Simulation summary

formula, space group, system, theory, remark, result
P63/mmc C(0001) on Immm LiC(101), -, -, r2SCAN+rVV10 with HSE06 band edges, this method failed a lab check: a barrier's change between two metals on one substrate, n-type barrier height 2.74 eV; p-type barrier height 1.91 eV
I-42d CuBSe2(101) on P63mc ZnO(11-20), -, -, r2SCAN+rVV10, -, work of separation per unit area 1.05 J m-2; shortest interatomic distance across the interface 1.94 Å; interface dipole barrier 0.0215 eV
Hf₃Te₅, C2/m, -, r2SCAN+rVV10, -, volume per atom 29 Å³/atom
Ca2Ru3CuGe4, P-4m2, -, DFT (r2SCAN), -, DOS at the Fermi level 0.56 per eV per atom
double perovskite CaFeTi₂O₆, -, -, r2SCAN+U, -, average QTAIM atomic volume of Ca 10.8 Å^3; average QTAIM atomic volume of Fe 10.2 Å^3; average QTAIM atomic volume of Ti 6.7 Å^3; average QTAIM atomic volume of O 12.0 Å^3
gallium oxide (Ga₂O₃), R3m, -, r2SCAN+D3(BJ)-ATM, -, total-energy difference E − E_C2/m 84.44 meV atom⁻¹
Ca₄SbS₂Cl, I4/mmm, keeping the Ca₄AsS₂Cl lattice, TASK, -, calculated lowest direct band-gap energy E_dir 2.132 eV
HgGa₂Cl₈, C2/m, -, r2SCAN+rVV10, -, first-neighbor distance r(Ga–Cl) 2.13 Å; first-neighbor distance r(Hg–Cl) 2.67 Å
MgCr₂O₆, C2/m, -, r2SCAN+U, -, EFG Vzz (Mg) 1.31 ×10²¹ V/m²; EFG asymmetry parameter η at the Mg site 0.41; modulus of the magnesium nuclear quadrupole coupling e²Qq/h 6.32 MHz; maximum magnesium nuclear quadrupole resonance (NQR) frequency 1.84 MHz; EFG Vzz (Cr) 7.85 ×10²¹ V/m²; EFG asymmetry parameter η at the Cr site 0.64
MgGa₆Al, P4/mmm, -, DFT (r2SCAN), -, plasma frequency ωp 7.10 eV; RMS Fermi velocity 10.6 ×10⁵ m/s; ρλ 10.7 ×10⁻¹⁶ Ω m²; minimum unscreened plasma frequency 6.70 eV; ħω_p (max) 7.29 eV; product of bulk resistivity and mean free path (ρ0λ) along the optimal axis 10.2 ×10⁻¹⁶ Ω m²
Mg₄IrAu₂, R3̄m, -, DFT (r2SCAN), -, bare Drude plasma energy 5.34 eV; lowest principal unscreened plasma frequency 4.77 eV; lowest plasmon excitation energy 10.69 eV; quasi-static Q_LSPR (−ε1/ε2) at 633 nm 0.11; percentage of solar radiation absorbed by an opaque slab 37 %; VLT (10 nm film) 20 %
CdGaPS, R3m, T/K = 600, DFT (r2SCAN), -, ω at 50% κph accumulation (100 nm grains) 71 cm⁻¹; ω at 90% κph accumulation (100 nm grains) 130 cm⁻¹